First-principles data

HfZrBr6Cl2 (P1); MACE-MPA-0+D3(BJ) (machine-learned potential); unit cell volume 310.7 Å³; number of atoms in the cell 10
YGaI2Cl2 (P-1); r²SCAN+rVV10; unit cell volume (Z = 2) 419.8 Å³; volume per atom 34.98 Å³
Tl2AgAsS4 (Fddd); r²SCAN+rVV10; volume of the conventional unit cell 1661 Å³; number of atoms in the cell 64
Sc2Hf2Pd9Pt3 (I4/mmm); MACE-MPA-0 (machine-learned potential); unit cell volume 520.4 Å³; number of formula units Z 2
LiMgRhSn (F-43m); PET-OMAD-S (machine-learned potential); cell volume (Z = 4) 254.7 Å³; volume per atom 15.92 Å³
In3GaAl2Sb6 (Pmm2); HSE06; unit cell volume 384.0 Å³; number of formula units Z 1
Cu2CoRhO4 (R-3m); r2SCAN; cell volume (hexagonal axes) 257.0 Å³; number of atoms in the cell 24
half-Heusler LiGaSi; PBEsol; unit cell volume (Z = 4) 199.3 Å³; volume per atom 16.60 Å³
KBF4 (I41/a); r²SCAN+rVV10; cell volume 311.3 Å³; number of formula units Z 4; volume per atom 12.97 Å³
MgGa2Te4 (P-42m); r2SCAN; unit cell volume (7 atoms) 227.5 Å³
Ba2TiSnO6 (Fm-3m); PBEsol; cell volume (Z = 4) 530.3 Å³
MgYPt2 (Fm-3m); PET-OMAD-S (machine-learned potential); conventional cell volume (Z = 4) 292.2 Å³; volume per atom 18.26 Å³
Cu3VO4 (I-42m); r²SCAN+rVV10; conventional cell volume 181.3 Å³; number of formula units Z 2; volume per atom 11.33 Å³
FeScSe3 (P-1); r²SCAN+rVV10; unit cell volume 1918 Å³; number of formula units Z 16
Mg2SiO4 (P-3m1); HSE06; cell volume (Z = 2) 146.2 Å³; volume per atom 10.45 Å³
YLiSSe (Cmm2); r²SCAN+SOC; conventional cell volume 361.6 Å³; number of formula units Z 4